r²SCAN + spin-orbit coupling run on monoclinic Ca2AsPO7 in No. 8, holes finished: Seebeck coefficient at 300 K (doping 1e+18 per cm³) = 681 μV/K, Seebeck coefficient at 300 K (doping 1e+19 per cm³) = 483 μV/K, Seebeck coefficient at 300 K (doping 1e+20 per cm³) = 287 μV/K, Seebeck coefficient at 300 K (doping 1e+21 per cm³) = 111 μV/K
HSE06 + spin-orbit coupling run on TeSe2 in P-3m1, electrons finished: Seebeck coefficient at 300 K (doping 1e+18 per cm³) = -178 μV/K, Seebeck coefficient at 300 K (doping 1e+19 per cm³) = -70 μV/K, Seebeck coefficient at 300 K (doping 1e+20 per cm³) = -37 μV/K
HSE06 hybrid DFT run on hexagonal HoAuGe in No. 186, holes finished: Seebeck coefficient at 300 K (doping 1e+18 per cm³) = -23 μV/K, Seebeck coefficient at 300 K (doping 1e+19 per cm³) = -22 μV/K, Seebeck coefficient at 300 K (doping 1e+20 per cm³) = -8 μV/K
r²SCAN + spin-orbit coupling run on orthorhombic BaSr2ZrO5 in No. 71, holes finished: Seebeck coefficient at 300 K (doping 1e+18 per cm³) = 760 μV/K, Seebeck coefficient at 300 K (doping 1e+19 per cm³) = 562 μV/K, Seebeck coefficient at 300 K (doping 1e+20 per cm³) = 364 μV/K, Seebeck coefficient at 300 K (doping 1e+21 per cm³) = 172 μV/K
HSE06 + spin-orbit coupling run on cubic SrF2 in Fm-3m, holes finished: Seebeck coefficient at 300 K (doping 1e+18 per cm³) = 850 μV/K, Seebeck coefficient at 300 K (doping 1e+19 per cm³) = 652 μV/K, Seebeck coefficient at 300 K (doping 1e+20 per cm³) = 455 μV/K, Seebeck coefficient at 300 K (doping 1e+21 per cm³) = 267 μV/K
HSE06 + spin-orbit coupling run on trigonal Ba2SrO3 in No. 164, electrons finished: Seebeck coefficient at 300 K (doping 1e+18 per cm³) = -517 μV/K, Seebeck coefficient at 300 K (doping 1e+19 per cm³) = -321 μV/K, Seebeck coefficient at 300 K (doping 1e+20 per cm³) = -141 μV/K, Seebeck coefficient at 300 K (doping 1e+21 per cm³) = -36 μV/K
r²SCAN + spin-orbit coupling run on Ag2HgSiTeS3 in Cm, holes (remark: The undoped crystal's own electrons and holes change the coefficient by 10 μV/K or more up to 10¹⁸ per cm³ at 600 K and up to 10¹⁹ at 900 K, and the second set's often at heavier doping and lower temperature too. Those values, of which some even have their sign reversed, hang on the gap, and on giving electrons and holes the same relaxation time. r2SCAN usually makes a gap too narrow. HSE06 gives these bands a gap of 1.09 eV) finished: Seebeck coefficient at 300 K (doping 1e+18 per cm³) = 553 μV/K, Seebeck coefficient at 300 K (doping 1e+19 per cm³) = 357 μV/K, Seebeck coefficient at 300 K (doping 1e+20 per cm³) = 174 μV/K, Seebeck coefficient at 300 K (doping 1e+21 per cm³) = 51 μV/K
HSE06 + spin-orbit coupling run on rhombohedral MgCdSeS in No. 160, electrons finished: Seebeck coefficient at 300 K (doping 1e+18 per cm³) = -279 μV/K, Seebeck coefficient at 300 K (doping 1e+19 per cm³) = -110 μV/K, Seebeck coefficient at 300 K (doping 1e+20 per cm³) = -29 μV/K
r²SCAN + spin-orbit coupling run on CaGeSe2 in Pm, electrons (remark: The undoped crystal's own electrons and holes change the coefficient by 10 μV/K or more up to 10¹⁸ per cm³ at 900 K, and the second set's often at heavier doping and lower temperature too. Those values hang on the gap, and on giving electrons and holes the same relaxation time. r2SCAN usually makes a gap too narrow. HSE06 gives these bands a gap of 1.05 eV) finished: Seebeck coefficient at 300 K (doping 1e+18 per cm³) = -372 μV/K, Seebeck coefficient at 300 K (doping 1e+19 per cm³) = -188 μV/K, Seebeck coefficient at 300 K (doping 1e+20 per cm³) = -68 μV/K
r²SCAN + spin-orbit coupling run on orthorhombic GeSe2 in No. 72, holes (remark: The undoped crystal's own electrons and holes change the coefficient by 10 μV/K or more up to 10¹⁸ per cm³ at 900 K, and the second set's often at heavier doping and lower temperature too. Those values hang on the gap, and on giving electrons and holes the same relaxation time. r2SCAN usually makes a gap too narrow. HSE06 gives these bands a gap of 1.71 eV) finished: Seebeck coefficient at 300 K (doping 1e+18 per cm³) = 557 μV/K, Seebeck coefficient at 300 K (doping 1e+19 per cm³) = 366 μV/K, Seebeck coefficient at 300 K (doping 1e+20 per cm³) = 207 μV/K, Seebeck coefficient at 300 K (doping 1e+21 per cm³) = 93 μV/K
HSE06 + spin-orbit coupling run on Hg(OH)F in P212121, electrons finished: Seebeck coefficient at 300 K (doping 1e+18 per cm³) = -415 μV/K, Seebeck coefficient at 300 K (doping 1e+19 per cm³) = -224 μV/K, Seebeck coefficient at 300 K (doping 1e+20 per cm³) = -74 μV/K
r²SCAN + spin-orbit coupling run on Cu2CdSiSe4 in I-42m, holes (remark: The undoped crystal's own electrons and holes change the coefficient by 10 μV/K or more up to 10¹⁹ per cm³ at 900 K, and the second set's often at heavier doping and lower temperature too. Those values hang on the gap, and on giving electrons and holes the same relaxation time. r2SCAN usually makes a gap too narrow. HSE06 gives these bands a gap of 1.45 eV) finished: Seebeck coefficient at 300 K (doping 1e+18 per cm³) = 563 μV/K, Seebeck coefficient at 300 K (doping 1e+19 per cm³) = 368 μV/K, Seebeck coefficient at 300 K (doping 1e+20 per cm³) = 194 μV/K, Seebeck coefficient at 300 K (doping 1e+21 per cm³) = 81 μV/K
HSE06 + spin-orbit coupling run on hexagonal AuInS2 in No. 194, electrons finished: Seebeck coefficient at 300 K (doping 1e+18 per cm³) = -307 μV/K, Seebeck coefficient at 300 K (doping 1e+19 per cm³) = -134 μV/K, Seebeck coefficient at 300 K (doping 1e+20 per cm³) = -77 μV/K
HSE06 + spin-orbit coupling run on monoclinic LaCuSe2 in No. 14, holes finished: Seebeck coefficient at 300 K (doping 1e+18 per cm³) = 394 μV/K, Seebeck coefficient at 300 K (doping 1e+19 per cm³) = 207 μV/K, Seebeck coefficient at 300 K (doping 1e+20 per cm³) = 74 μV/K, Seebeck coefficient at 300 K (doping 1e+21 per cm³) = 38 μV/K
r²SCAN + spin-orbit coupling run on diopside-type CaMgGe2O6, electrons finished: Seebeck coefficient at 300 K (doping 1e+18 per cm³) = -377 μV/K, Seebeck coefficient at 300 K (doping 1e+19 per cm³) = -189 μV/K, Seebeck coefficient at 300 K (doping 1e+20 per cm³) = -57 μV/K
r²SCAN + spin-orbit coupling run on Ba3Lu4O9 in R32, electrons finished: Seebeck coefficient at 300 K (doping 1e+18 per cm³) = -606 μV/K, Seebeck coefficient at 300 K (doping 1e+19 per cm³) = -413 μV/K, Seebeck coefficient at 300 K (doping 1e+20 per cm³) = -251 μV/K, Seebeck coefficient at 300 K (doping 1e+21 per cm³) = -116 μV/K
r²SCAN + spin-orbit coupling run on tetragonal ZnP4 in No. 92, electrons (remark: The undoped crystal's own electrons and holes change the coefficient by 10 μV/K or more up to 10¹⁸ per cm³ at 900 K, and the second set's often at heavier doping and lower temperature too. Those values hang on the gap, and on giving electrons and holes the same relaxation time. r2SCAN usually makes a gap too narrow. HSE06 gives these bands a gap of 1.55 eV) finished: Seebeck coefficient at 300 K (doping 1e+18 per cm³) = -617 μV/K, Seebeck coefficient at 300 K (doping 1e+19 per cm³) = -419 μV/K, Seebeck coefficient at 300 K (doping 1e+20 per cm³) = -229 μV/K, Seebeck coefficient at 300 K (doping 1e+21 per cm³) = -82 μV/K
r²SCAN + spin-orbit coupling run on monoclinic Ba(ClO3)2·H2O in No. 15, electrons finished: Seebeck coefficient at 300 K (doping 1e+18 per cm³) = -708 μV/K, Seebeck coefficient at 300 K (doping 1e+19 per cm³) = -510 μV/K, Seebeck coefficient at 300 K (doping 1e+20 per cm³) = -312 μV/K, Seebeck coefficient at 300 K (doping 1e+21 per cm³) = -122 μV/K
r²SCAN + spin-orbit coupling run on CuAlCOCl4 in P-1, electrons (remark: The electrons are so heavy that they may hop rather than move in bands, which the calculation assumes) finished: Seebeck coefficient at 300 K (doping 1e+18 per cm³) = -780 μV/K, Seebeck coefficient at 300 K (doping 1e+19 per cm³) = -581 μV/K, Seebeck coefficient at 300 K (doping 1e+20 per cm³) = -383 μV/K, Seebeck coefficient at 300 K (doping 1e+21 per cm³) = -184 μV/K
r²SCAN + spin-orbit coupling run on monoclinic Ag2Ga2Te3Se in No. 5, holes (remark: The undoped crystal's own electrons and holes change the coefficient by 10 μV/K or more up to 10¹⁸ per cm³ at 900 K, and the second set's often at heavier doping and lower temperature too. Those values hang on the gap, and on giving electrons and holes the same relaxation time. r2SCAN usually makes a gap too narrow. HSE06 gives these bands a gap of 1.11 eV) finished: Seebeck coefficient at 300 K (doping 1e+18 per cm³) = 377 μV/K, Seebeck coefficient at 300 K (doping 1e+19 per cm³) = 203 μV/K, Seebeck coefficient at 300 K (doping 1e+20 per cm³) = 99 μV/K, Seebeck coefficient at 300 K (doping 1e+21 per cm³) = 38 μV/K
HSE06 + spin-orbit coupling run on cubic YInF6 in No. 225, electrons finished: Seebeck coefficient at 300 K (doping 1e+18 per cm³) = -438 μV/K, Seebeck coefficient at 300 K (doping 1e+19 per cm³) = -244 μV/K, Seebeck coefficient at 300 K (doping 1e+20 per cm³) = -86 μV/K, Seebeck coefficient at 300 K (doping 1e+21 per cm³) = -20 μV/K
r²SCAN + spin-orbit coupling run on orthorhombic LiSr2Ge3 in No. 69, holes (remark: The undoped crystal's own electrons and holes change the coefficient by 10 μV/K or more up to 10²⁰ per cm³ at 300 K, up to 10²¹ at 600 K and up to 10²¹ at 900 K, and the second set's often at heavier doping and lower temperature too. Those values, of which some even have their sign reversed, hang on the overlap, and on giving electrons and holes the same relaxation time. r2SCAN can close a real gap. HSE06 gives these bands no gap) finished: Seebeck coefficient at 300 K (doping 1e+18 per cm³) = -7 μV/K, Seebeck coefficient at 300 K (doping 1e+19 per cm³) = -7 μV/K, Seebeck coefficient at 300 K (doping 1e+20 per cm³) = -6 μV/K, Seebeck coefficient at 300 K (doping 1e+21 per cm³) = 10 μV/K
r²SCAN + spin-orbit coupling run on rhombohedral In3GaO6 in No. 148, holes finished: Seebeck coefficient at 300 K (doping 1e+18 per cm³) = 767 μV/K, Seebeck coefficient at 300 K (doping 1e+19 per cm³) = 569 μV/K, Seebeck coefficient at 300 K (doping 1e+20 per cm³) = 370 μV/K, Seebeck coefficient at 300 K (doping 1e+21 per cm³) = 168 μV/K
HSE06 + spin-orbit coupling run on 3R-WS2 in R3m, holes finished: Seebeck coefficient at 300 K (doping 1e+18 per cm³) = 431 μV/K, Seebeck coefficient at 300 K (doping 1e+19 per cm³) = 238 μV/K, Seebeck coefficient at 300 K (doping 1e+20 per cm³) = 83 μV/K, Seebeck coefficient at 300 K (doping 1e+21 per cm³) = 36 μV/K